Simulation summary

K2Pd4As2F [R-3m]; DFT-r2SCAN; V/N 20 Å3/atom
NaTl2GaF6 [Fm-3m]; DFT-r2SCAN; mass per unit volume 6.89 g/cm^3; energy relative to competing phases -34 meV per atom; cohesive energy (E_coh) 3.95 eV/atom
Sr3Fe2RuO8 [P4/mmm]; DFT-r2SCAN; total magnetic moment per atom 0.0 μ_B/atom
SrZn2Ag(110) [P4/mmm], 12.1-Å-thick slab; PBE+D3; work function Φ 2.9 eV
B2 WMo [Pm-3m]; DFT-PBEsol; a-axis length 3.144 angstrom; mass per unit volume 14.95 g/cm^3; mean nearest-neighbour (NN) spacing 2.723 angstrom
ScNiBN [P4/nmm]; DFT-PBE; ΔHf -1.1 eV/atom
ordered Cs0.5Rb0.5O [C2221]; DFT-r2SCAN; mass per unit volume 4.29 g/cm^3; energy relative to competing phases 14 meV per atom; cohesive energy (E_coh) 2.90 eV/atom
SrCrTe2 [Cmcm]; r2SCANh; band gap calculated with the r2SCANh hybrid functional 1.31 eV; offset of the lowest direct bandgap above the fundamental bandgap with the r2SCANh hybrid functional 0.13 eV